Simulation summary

According to DFT (r2SCAN), hexagonal Al3C4Hf2 (space group P63/mmc, no. 194) has a magnetic moment of 0.00 μB per atom.

According to DFT (r2SCAN), Au2InBi (space group Pm) has a magnetic moment of 0.00 μB per atom.

At the r²SCAN+U level, monoclinic MgNiO6Te2 (space group C2/c, no. 15) shows a magnetic moment of 0.00 μB per atom.

According to DFT (r2SCAN), cubic B6MoNi20Zn2 (space group Fm-3m, no. 225) has a magnetic moment of 0.00 μB per atom.

According to DFT (LDA), tetragonal Pd5Se4 (space group I4/m, no. 87) has a magnetic moment of 0.00 μB per atom.

According to r²SCAN+rVV10, tetragonal MnTe5Zn4 (space group I-4, no. 82) has a magnetic moment of 0.00 μB per atom.

According to DFT (r2SCAN), tetragonal Al2CO (space group I-42d, no. 122) has a magnetic moment of 0.00 μB per atom.

According to rev-vdW-DF2, rhombohedral BaLaO6RuSr (space group R3, no. 146) (+3% strain along the [11-20] axis, no transverse cell relaxation) (remark: not the ground state) has a magnetic moment of 0.30 μB per atom.

According to DFT (r2SCAN), bandylite (BClCuH4O4) has a magnetic moment of 0.00 μB per atom.

At the r²SCAN+U level, K2Na2NpO4 (space group C2/m) shows a magnetic moment of 0.33 μB per atom.

According to hybrid DFT (HSE06), double perovskite AlO6Sr2Ta (space group Fm-3m, no. 225) has a magnetic moment of 0.00 μB per atom.

According to r²SCAN+U+rVV10, Rb2NiBr4Cl2 (space group I4/mmm) has a magnetic moment of 0.03 μB per atom.

According to DFT (PBEsol), L10 NiMn (space group P4/mmm) has a magnetic moment of 2.16 μB per atom.

At the DFT (r2SCAN) level, FePd3 (space group I4/mmm) shows a magnetic moment of 1.10 μB per atom. In experiments on FePd3 (Cu3Au type, Pm-3m), the saturation moment per atom is 1.1 μB (atomically ordered, low temperature).

At the r²SCAN+rVV10 level, monoclinic O7PTmW (space group P21/c, no. 14) (remark: 4f moments left out) shows a magnetic moment of 0.00 μB per atom.

At the DFT (r2SCAN) level, a (110) film of Pt3Cu (about 10 Å thick ({100} on the underlying cubic axes), with Ni for the outermost Pt) shows a magnetic moment of 0.41 μB per atom.

According to DFT (r2SCAN), CrNi3 (space group Pmmm) (+0.5% biaxial strain in the (001) plane) has a magnetic moment of 0.58 μB per atom.

According to DFT (r2SCAN), tetragonal GeLaTi (space group I4/mmm, no. 139) has a magnetic moment of 0.68 μB per atom.

According to DFT (r2SCAN), monoclinic Ba3NTl (space group C2/m, no. 12) has a magnetic moment of 0.00 μB per atom.

At the DFT (PBEsol) level, the (001) surface of NiBi2O6 (space group P42/mnm) (19.5 Å film) shows a magnetic moment of 0.09 μB per atom.

At the DFT (r2SCAN) level, rhombohedral As2Cu4Sr (space group R-3m, no. 166) shows a magnetic moment of 0.00 μB per atom.

At the DFT (r2SCAN) level, AcRhAsO (space group P4/nmm) (remark: the magnetic order is undecided) shows a magnetic moment of 0.10 μB per atom.

According to r²SCAN+U, trigonal Ba3Fe2O9Pb (space group P-3m1, no. 164) has a magnetic moment of 0.53 μB per atom.

According to DFT (r2SCAN), monoclinic ILaN2Pu (space group P21/m, no. 11) has a magnetic moment of 0.00 μB per atom.